Crystal  Space group  Method  Remark  Calculated spin-resolved band gap (one channel) [eV]
CaPm3Mn4O12  Pm  HSE06  4f levels left out  4.98